Calculated properties

## B11 TiAg (space group P4/nmm)
r2SCAN results
wavelength of the dip in R(λ): 500 nm
reflectance at the dip minimum: 60 %

## CsCl-type thallium iodide (space group Pm-3m, no. 221)
r2SCAN+rVV10 results
mean Bader atomic volume of thallium: 30.9 Å^3
mean Bader atomic volume of iodine: 42.4 Å^3

## Ba6Cl2O12Ru3 (space group P-3m1, no. 164)
r2SCAN results
enthalpy of formation: -2.32 eV atom⁻¹

## Cu2WTe4 (space group I-42m)
r2SCAN+SOC results
remark: The undoped crystal's own electrons and holes change the coefficient by 10 μV/K or more up to 10¹⁸ per cm³ at 600 K and up to 10¹⁹ at 900 K, and the second set's often at heavier doping and lower temperature too. Those values hang on the gap, and on giving electrons and holes the same relaxation time. r2SCAN usually makes a gap too narrow. HSE06 gives these bands a gap of 0.95 eV
thermoelectric power of the undoped crystal parallel to the a axis at 300 K: 712 μV/K
thermoelectric power of the undoped crystal parallel to the a axis at 600 K: 395 μV/K
thermoelectric power of the undoped crystal parallel to the a axis at 900 K: 296 μV/K
c-axis Seebeck coefficient α_c (undoped, T = 300 K): -158 μV/K
c-axis Seebeck coefficient α_c (undoped, T = 600 K): -133 μV/K
c-axis Seebeck coefficient α_c (undoped, T = 900 K): -114 μV/K

## Ge3O9Sb2 (space group P6_3/m, no. 176)
r2SCAN+rVV10 results
layer exfoliation energy: 44.5 meV/Å^2
exfoliation energy E_exf: 137 meV/atom
exfoliation energy without layer relaxation: 56.3 meV/Å^2

## CrS2Tl (space group R3m, no. 160)
r2SCAN results
enthalpy of formation: -0.84 eV atom⁻¹

## Ac3Al4LaO12 (space group R-3m, no. 166)
r2SCAN results
convex hull distance ΔE_hull: 4 meV/atom
energy of cohesion: 6.75 eV atom⁻¹
theoretical density: 8.18 g/cm^3
spin-orbit-corrected formation energy per atom: -3.595 eV atom⁻¹

## O12PtTe3Tl2 (space group R-3m, no. 166)
r2SCAN results
atomic volume: 14.3 Å³/atom

## MgTa2O6 (space group Amm2)
HISS results
remark: without LO-TO splitting
maximum zone-center phonon frequency (no LO-TO splitting): 1026 cm^-1

## La3MgN (space group P4/mmm, no. 123), with the lattice vectors of La3ZnN
PBEsol results
ab-plane electron-phonon resistivity at 300 K: 26.65 μΩ-cm
ρ_c (phonon-limited, 300 K): 45.85 μΩ-cm
e-ph coupling constant: 0.527
average distance an electron travels between collisions at 300 K: 4.482 nm

## KMg4AsP2 (space group P4/mmm)
r2SCAN results
enthalpy of formation: -0.78 eV atom⁻¹

## PrHfSbO6 (space group P312)
r2SCAN results
remark: 4f moments left out
total magnetic moment per atom: 0.00 Bohr magnetons per atom

## La2Be2GeO7 (space group P-421m), at 300 K
r2SCAN results
force from third-order IFCs as % of that from second-order IFCs at classical thermal displacements: 16
four-phonon scattering as a percentage of all scattering of heat-carrying phonons: 4
percentage contribution of tunneling to thermal conductivity: 6

## O6Pb3Rb2 (space group C2/m, no. 12)
r2SCAN shifted to the HSE06 gap results
refractive index n for 589 nm light polarised normal to (001): 2.10
n_a(589 nm): 2.92
b-axis refractive index at 589 nm: 2.94

## PbPt5Si (space group P4/mmm, no. 123)
HSE06+SOC results
intrinsic thermopower at 300 K: 0 μV/K
intrinsic thermopower at 600 K: 1 μV/K
intrinsic thermopower at 900 K: -1 μV/K

## ordered In1.5Ga0.5O3 (space group Cmc2_1, no. 36)
r2SCAN results
remark: signs depend on the cell's orientation
second-order nonlinear coefficient d33: -2.07 pm/V
second-order nonlinear coefficient d31: 1.40 pm/V
second-order nonlinear coefficient d32: 1.11 pm/V